Computed values

Crystal	Space group	System	Functional	Result
tetragonal V2Si	#140	on the lattice of Ta2Si	SG4	electronic DOS in a window of about ±0.2 eV centered on the Fermi energy 1.207 states/eV per atom
orthorhombic Co2Sn3Pb	#42	on the lattice of Rh2Sn3Pb	optB86b-vdW	electronic DOS in a window of about ±0.2 eV centered on the Fermi energy 0.683 states/eV per atom
orthorhombic La3B2N4	#71	(100) surface, 7.2 Å film	r²SCAN+SOC	electronic DOS in a window of about ±0.2 eV centered on the Fermi energy 0.328 states/eV per atom
hexagonal Ti4GaC2O	#187	-	HSE06	electronic DOS in a window of about ±0.2 eV centered on the Fermi energy 0.277 states/eV per atom; Voigt–Reuss–Hill shear modulus 145.6 GPa; VRH-averaged elastic modulus E 348.4 GPa; elastic constant C11 411.4 GPa; elastic constant C12 84.17 GPa; elastic constant C13 88.17 GPa
CuZn2Ga	P4/mmm	-	HISS	electronic DOS in a window of about ±0.2 eV centered on the Fermi energy 0.197 states/eV per atom
trigonal W3Se4Te2	#164	on the lattice of Zr3Se4Te2	LDA	electronic DOS in a window of about ±0.2 eV centered on the Fermi energy 0.604 states/eV per atom
tetragonal Fe2IrCo2NiGa2	#115	-	AM05+SOC	electronic DOS in a window of about ±0.2 eV centered on the Fermi energy 0.640 states/eV per atom; maximum atom-resolved spin moment 2.754 μ_B; maximum on-site orbital magnetic moment (absolute value) 0.083 μ_B
monoclinic Sn2GeC5	#6	-	r2SCAN	electronic DOS in a window of about ±0.2 eV centered on the Fermi energy 0.262 states/eV per atom